First-principles data

## orthorhombic CaZr₂TeO₈ (Cmmm, no. 65), self-trapped electron polaron
r2SCAN results
self-trapping energy: 0.45 eV
depth of the level below the bottom of the conduction band: 1.77 eV
lattice deformation energy: 1.32 eV
migration barrier: 0.38 eV

## MgHg3Te4 (P-43m), self-trapped hole
r2SCAN+rVV10 results
remark: no self-trapped carrier was found
self-trapping energy: 0.00 eV

## CaGa2O4 (P21/c), self-trapped hole
r2SCAN results
self-trapping energy: 1.22 eV
trap level above the valence band edge: 2.87 eV
lattice deformation energy: 1.65 eV

## monoclinic Ca₂Zr₃O₈ (C2/m, no. 12), self-trapped electron polaron
r2SCAN results
self-trapping energy: 0.31 eV
depth of the level below the bottom of the conduction band: 1.05 eV
lattice deformation energy: 0.74 eV

## rhombohedral BiSiSe₃ (R3̄, no. 148), small hole polaron
r2SCAN+rVV10 results
remark: no self-trapped carrier was found
self-trapping energy: 0.00 eV

## monoclinic C₁₁H₁₃ClN₂O₂ (P2₁, no. 4), small hole polaron
r2SCAN+rVV10 results
self-trapping energy: 0.27 eV
trap level above the valence band edge: 0.59 eV
lattice deformation energy: 0.32 eV

## Ba2SrSeO6 (Fm-3m), self-trapped hole
r2SCAN results
self-trapping energy: 0.49 eV
trap level above the valence band edge: 1.74 eV
lattice deformation energy: 1.25 eV

## orthorhombic GeAsSe (Pnna, no. 52), small hole polaron
r2SCAN+rVV10 results
remark: no self-trapped carrier was found
self-trapping energy: 0.00 eV

## monoclinic Cu₂HgSiTe₃S (Cm, no. 8), self-trapped electron polaron
r2SCAN+rVV10 results
remark: no self-trapped carrier was found
self-trapping energy: 0.00 eV

## monoclinic Cs₂RbGe₂Br₇ (C2/m, no. 12), self-trapped electron polaron
r2SCAN+rVV10 results
remark: no self-trapped carrier was found
self-trapping energy: 0.00 eV

## wurtzite-stannite Cu2CdGeS4 (Pmn21), self-trapped electron
r2SCAN results
remark: no self-trapped carrier was found
self-trapping energy: 0.00 eV

## monoclinic Cu₂HfTe₂S (C2/m, no. 12), small hole polaron
r2SCAN results
remark: no self-trapped carrier was found
self-trapping energy: 0.00 eV

## orthorhombic BaSc₂Te₄ (Pnma, no. 62), small hole polaron
r2SCAN+rVV10 results
remark: no self-trapped carrier was found
self-trapping energy: 0.00 eV

## MgZnSe2 (Cm), self-trapped hole
r2SCAN+rVV10 results
remark: no self-trapped carrier was found
self-trapping energy: 0.00 eV

## RhGeTe (Pbca), self-trapped hole
r2SCAN results
remark: no self-trapped carrier was found
self-trapping energy: 0.00 eV

## hexagonal La₃MgAlS₇ (P6₃, no. 173), self-trapped electron polaron
r2SCAN results
remark: no self-trapped carrier was found
self-trapping energy: 0.00 eV